Calculated properties

We ran BEEF-vdW on cubic FeAc2NaS6 [Fm-3m] and found that its conventional cell volume is 876.9 Å³, its number of atoms in the cell is 40 and its volume per atom is 21.92 Å³. When BaSrTiHfO6 [I-4] is calculated with MACE-MPA-0 (machine-learned potential), the conventional cell volume is 271.4 Å³ and the number of formula units Z is 2. We ran optB88-vdW on monoclinic ordered LaTa0.5Nb0.5O4 [C2] and found that its conventional cell volume is 336.6 Å³ and its number of atoms in the cell is 24. When tetragonal CuW [P4/nmm] is calculated with PET-OMat-S (machine-learned potential), the conventional cell volume (4 atoms) is 57.31 Å³ and the volume per atom is 14.33 Å³. When hexagonal VN [P-62m] is calculated with PBE, the conventional cell volume is 56.50 Å³ and the number of atoms in the cell is 6. We ran GFN1-xTB (tight binding) on hexagonal AlB5N3P3 [P-6m2] (remark: doubtful: it relaxed to a cell whose proportions differ from the given one's by over 8%) and found that its conventional cell volume is 147.9 Å³ and its number of formula units Z is 1. When orthorhombic ZnCu2SiS2Se2 [Fmm2] is calculated with LDA, the conventional cell volume is 597.3 Å³ and the number of atoms in the cell is 32. We ran Stillinger-Weber (force field) on trigonal Hg2CdS3 [P3m1] and found that its conventional cell volume is 150.2 Å³ and its number of formula units Z is 1. We ran HSE06 on tetragonal Mo3Ta2Ti [P4/mmm] and found that its conventional cell volume is 97.20 Å³ and its number of atoms in the cell is 6. We ran rev-vdW-DF2 on Sc2Se2Te [R-3m] and found that its conventional cell volume (hexagonal axes) is 392.3 Å³ and its number of atoms in the cell is 15. When hexagonal AlHf4N2Te [P-6m2] is calculated with AM05, the conventional cell volume (Z = 1) is 126.9 Å³. When LaRh2Si2 [I4/mmm] is calculated with r²SCAN, the conventional cell volume (Z = 2) is 176.1 Å³. When cubic SnS2 [Fd-3m] is calculated with PBE, the conventional cell volume is 1172 Å³ and the number of formula units Z is 16. When 3R-GaAgO2 is calculated with optB88-vdW, the conventional cell volume (hexagonal axes, 12 atoms) is 148.2 Å³. When Fe3Pt2Ni5 [P2/m] is calculated with EAM (force field), the conventional cell volume is 115.0 Å³ and the number of formula units Z is 1. We ran r²SCAN on tetragonal ordered CuIn0.5Al0.5S2 [I-4] and found that its conventional cell volume is 315.8 Å³, its number of atoms in the cell is 16 and its volume per atom is 19.74 Å³.